Simulation summary

AlBaN$_{7}$O$_{2}$Si$_{5}$ (space group P1, triclinic) | r²SCAN | unit-cell volume 195.7 Å³ | number of atoms in the cell 16
F$_{6}$RbSb (space group R$\bar{3}$, rhombohedral) | GGA-PBEsol | unit cell volume (hexagonal axes) 404.8 Å³ | number of formula units Z 3 | volume per atom 16.87 Å³
AsCaFRu (space group P4/nmm, tetragonal) | PET-MAD-S 1.6 (machine-learned potential) | unit cell volume (Z = 2) 133.7 Å³ | volume per atom 16.71 Å³
CaInN (space group P6$_{3}$mc, hexagonal) | r²SCAN | cell volume V (6 atoms) 111.1 Å³ | volume per atom 18.52 Å³
CoGaGe$_{2}$ (space group Cmcm, orthorhombic) | r²SCAN | cell volume (Z = 8) 586.2 Å³
CdF$_{4}$Pb (space group P4/mmm, tetragonal) | GGA-PBE | volume of the conventional unit cell 94.41 Å³ | number of atoms in the cell 6
ZrWC (space group P3m1) | r²SCAN | volume of the conventional unit cell (3 atoms) 43.18 Å³
LaO$_{6}$V$_{2}$ (space group C2/m, monoclinic) | GGA-PBEsol | conventional cell volume 271.7 Å³ | number of formula units Z 2
Cs$_{2}$FH$_{2}$I$_{3}$ (space group Fmm2, orthorhombic) | r²SCAN | cell volume (Z = 4) 1280 Å³
B$_{2}$Nb$_{4}$SSn (space group P$\bar{6}$m2, hexagonal) | r²SCAN | conventional cell volume (Z = 1) 122.7 Å³
Ir$_{2}$SnTi (space group I4/mmm, tetragonal) | r²SCAN | unit cell volume 125.8 Å³ | number of atoms in the cell 8 | volume per atom 15.73 Å³
S$_{3}$SeVW (space group P3m1, trigonal) | rVV10 | cell volume 227.5 Å³ | number of atoms in the cell 12
F$_{6}$FrNiV (space group Imma, orthorhombic) | r2SCAN+U | cell volume (36 atoms) 565.9 Å³
As$_{4}$CMoW$_{4}$ (space group P3m1, trigonal) | GGA-PBEsol | cell volume (Z = 1) 146.5 Å³
Ca$_{2}$PbS$_{6}$SrZn$_{2}$ (space group Amm2, orthorhombic) | SevenNet-0 (machine-learned potential) | unit cell volume 571.0 Å³ | number of formula units Z 2
Al$_{4}$MoNb$_{7}$ (space group I4/mmm, tetragonal) | r²SCAN | volume of the conventional unit cell 407.7 Å³ | number of formula units Z 2
MgCdHg2Se4 (space group Pmm2) | r²SCAN | volume of the unit cell 228.4 Å³ | number of atoms in the cell 8
Hg$_{7}$S$_{2}$Se$_{2}$Te$_{3}$ (space group R3m, rhombohedral) | r²SCAN | volume of the conventional unit cell (hexagonal axes, Z = 3) 1307 Å³
Mg3HgAg2 (space group P4/mmm) | GGA-PBEsol | conventional cell volume 110.8 Å³ | number of atoms in the cell 6
ordered Mn$_{3}$Ge$_{0.5}$Si$_{0.5}$ (space group Amm2, orthorhombic) | r²SCAN | conventional cell volume (16 atoms) 209.8 Å³ | volume per atom 13.11 Å³
Sr2CaHf3O9 (space group P4/mmm) | r2SCAN+D3(BJ)-ATM | unit cell volume 206.6 Å³ | number of atoms in the cell 15
HLiPd (space group P4/mmm, tetragonal) | r²SCAN | cell volume 29.97 Å³ | number of formula units Z 1
Pb$_{7}$SiTe$_{8}$ (space group Fm$\bar{3}$m, cubic) | r2SCAN+rVV10 | cell volume (64 atoms) 2112 Å³
Al$_{4}$Cu$_{3}$Ga$_{7}$H$_{12}$N$_{4}$Se$_{16}$Te$_{2}$ (space group C2, monoclinic) | rev-vdW-DF2 | unit-cell volume 1800 Å³ | number of atoms in the cell 96